Crystal; Space group; Functional; Result
La11Pd4Zn9; #65; r2SCAN meta-GGA; "electrons per atom (filled shells, Zn 3d) 9.9; band centre from the Fermi level (filled shells, Zn 3d) -7.11 eV"
Y12Ni6Bi; #204; r2SCAN meta-GGA; "electrons per atom (filled shells, Bi 6p) 3.9; band centre from the Fermi level (filled shells, Bi 6p) -2.99 eV"
C13H10O3S4; #2; r2SCAN+rVV10; "electrons per atom (filled shells, C 2p) 2.5; band centre from the valence band top (filled shells, C 2p) -6.53 eV; electrons per atom (filled shells, H 1s) 0.6; band centre from the valence band top (filled shells, H 1s) -6.75 eV; electrons per atom (filled shells, O 2p) 4.3; band centre from the valence band top (filled shells, O 2p) -5.74 eV"
C12H10Cl2N6S2Zn; #15; r2SCAN+rVV10; "electrons per atom (filled shells, H 1s) 0.6; band centre from the valence band top (filled shells, H 1s) -6.35 eV; electrons per atom (filled shells, S 3p) 3.1; band centre from the valence band top (filled shells, S 3p) -4.27 eV; electrons per atom (filled shells, Cl 3p) 5.7; band centre from the valence band top (filled shells, Cl 3p) -1.88 eV"
RaCe2EuO6; #26; r2SCAN meta-GGA; "electrons per atom (filled shells, Ce 5d) 1.5; band centre from the Fermi level (filled shells, Ce 5d) -4.65 eV; electrons per atom (filled shells, Ce 4f) 0.9; band centre from the Fermi level (filled shells, Ce 4f) -3.12 eV; electrons per atom (filled shells, Eu 5d) 0.9; band centre from the Fermi level (filled shells, Eu 5d) -4.19 eV"
NaPbYF6; #102; r2SCAN meta-GGA; "electrons per atom (filled shells, Pb 6s) 1.9; band centre from the valence band top (filled shells, Pb 6s) -4.12 eV; electrons per atom (filled shells, Pb 6p) 0.6; band centre from the valence band top (filled shells, Pb 6p) -3.21 eV; electrons per atom (filled shells, Y 4d) 1.0; band centre from the valence band top (filled shells, Y 4d) -3.05 eV"
MgZn2-type ErRe2; -; r2SCAN meta-GGA; "electrons per atom (filled shells, Er 5d) 2.2; band centre from the Fermi level (filled shells, Er 5d) -2.39 eV; electrons per atom (filled shells, Re 5d) 5.9; band centre from the Fermi level (filled shells, Re 5d) -2.82 eV"
Rb2Ge4O7; #164; r2SCAN meta-GGA; "electrons per atom (filled shells, O 2p) 5.1; band centre from the valence band top (filled shells, O 2p) -3.40 eV"
K2TlUCl6; #12; r2SCAN+U; "electrons per atom (filled shells, K 3p) 6.0; band centre from the valence band top (filled shells, K 3p) -14.67 eV; electrons per atom (filled shells, Tl 6s) 1.9; band centre from the valence band top (filled shells, Tl 6s) -5.28 eV; electrons per atom (filled shells, Tl 6p) 0.7; electrons per atom (filled shells, U 6d) 1.7"
AuAsF6; #216; r2SCAN meta-GGA; "electrons per atom (filled shells, F 2p) 5.5; band centre from the valence band top (filled shells, F 2p) -4.38 eV"
Ba2RhPdGe; P4/nmm; r2SCAN meta-GGA; "electrons per atom (filled shells, Ge 4s) 1.6; band centre from the Fermi level (filled shells, Ge 4s) -8.92 eV; electrons per atom (filled shells, Ge 4p) 3.1; band centre from the Fermi level (filled shells, Ge 4p) -3.00 eV"
Y2Au4In3; #164; r2SCAN meta-GGA; "electrons per atom (filled shells, In 5p) 2.3; band centre from the Fermi level (filled shells, In 5p) -3.39 eV"
SrPdAgIn; #160; r2SCAN meta-GGA; "electrons per atom (filled shells, Pd 4d) 9.5; band centre from the Fermi level (filled shells, Pd 4d) -2.83 eV; electrons per atom (filled shells, Ag 4d) 9.8; band centre from the Fermi level (filled shells, Ag 4d) -5.18 eV; electrons per atom (filled shells, In 5s) 1.4; band centre from the Fermi level (filled shells, In 5s) -5.85 eV"
Tl3NpBr6; P21/c; r2SCAN+U; "electrons per atom (filled shells, Br 4p) 5.4; band centre from the valence band top (filled shells, Br 4p) -2.42 eV"
Y2PdAu; P4/mmm; r2SCAN meta-GGA; "electrons per atom (filled shells, Y 4d) 2.0; band centre from the Fermi level (filled shells, Y 4d) -2.46 eV; electrons per atom (filled shells, Pd 4d) 9.3; band centre from the Fermi level (filled shells, Pd 4d) -3.21 eV; electrons per atom (filled shells, Au 5d) 9.6; band centre from the Fermi level (filled shells, Au 5d) -5.21 eV"
PtCd2Ga; #194; r2SCAN meta-GGA; "electrons per atom (filled shells, Pt 5d) 9.2; band centre from the Fermi level (filled shells, Pt 5d) -3.75 eV; electrons per atom (filled shells, Cd 4d) 10; band centre from the Fermi level (filled shells, Cd 4d) -9.37 eV; electrons per atom (filled shells, Ga 4s) 1.5; band centre from the Fermi level (filled shells, Ga 4s) -6.80 eV"
RbKSn2Bi2; P3m1; r2SCAN+rVV10; "electrons per atom (filled shells, Rb 4p) 6.0; band centre from the valence band top (filled shells, Rb 4p) -12.65 eV; electrons per atom (filled shells, K 3p) 6.0; band centre from the valence band top (filled shells, K 3p) -15.29 eV; electrons per atom (filled shells, Sn 5s) 1.7; band centre from the valence band top (filled shells, Sn 5s) -6.87 eV"
Sc6IrGa5; Cmmm; r2SCAN meta-GGA; "electrons per atom (filled shells, Ga 4p) 2.4; band centre from the Fermi level (filled shells, Ga 4p) -2.86 eV"
HoP5; #11; r2SCAN meta-GGA; "electrons per atom (filled shells, Ho 5d) 1.9; band centre from the valence band top (filled shells, Ho 5d) -2.88 eV; electrons per atom (filled shells, P 3p) 3.5; band centre from the valence band top (filled shells, P 3p) -3.84 eV"
Au4In3Sn3; P3m1; r2SCAN meta-GGA; "electrons per atom (filled shells, Sn 5s) 1.6; band centre from the Fermi level (filled shells, Sn 5s) -7.00 eV; electrons per atom (filled shells, Sn 5p) 2.6; band centre from the Fermi level (filled shells, Sn 5p) -3.43 eV"
WFe14Ge; Cmmm; r2SCAN meta-GGA; "electrons per atom (filled shells, Ge 4p) 3.4; band centre from the Fermi level (filled shells, Ge 4p) -4.69 eV"
TaVSe3; C2/m; r2SCAN+rVV10; "electrons per atom (filled shells, Ta 5d) 4.0; band centre from the Fermi level (filled shells, Ta 5d) -2.94 eV; electrons per atom (filled shells, V 3d) 3.9; band centre from the Fermi level (filled shells, V 3d) -2.19 eV; electrons per atom (filled shells, Se 4p) 4.4; band centre from the Fermi level (filled shells, Se 4p) -3.70 eV"
ScZrAsP; #123; r2SCAN meta-GGA; "electrons per atom (filled shells, Sc 3d) 1.9; band centre from the Fermi level (filled shells, Sc 3d) -3.19 eV; electrons per atom (filled shells, Zr 4d) 3.0; electrons per atom (filled shells, As 4s) 1.5; band centre from the Fermi level (filled shells, As 4s) -11.62 eV; electrons per atom (filled shells, As 4p) 4.0"
NiGeF6; #148; r2SCAN+U; "electrons per atom (filled shells, Ni 3d) 8.1; band centre from the valence band top (filled shells, Ni 3d) -1.35 eV; electrons per atom (filled shells, Ge 4s) 0.5; band centre from the valence band top (filled shells, Ge 4s) -7.88 eV; electrons per atom (filled shells, Ge 4p) 0.7; band centre from the valence band top (filled shells, Ge 4p) -4.96 eV"